Gd3GaO6 (#36); r2SCAN; single-crystal elastic constant C44: 56.8 GPa; single-crystal elastic constant C55: 49.6 GPa; single-crystal elastic constant C66: 47.5 GPa
GaSbO3 (Cc); r2SCAN; single-crystal elastic constant C44: 32.4 GPa; single-crystal elastic constant C55: 37.4 GPa; single-crystal elastic constant C66: 47.5 GPa; single-crystal elastic constant C15: -18.3 GPa; single-crystal elastic constant C25: -3.7 GPa; single-crystal elastic constant C35: -3.5 GPa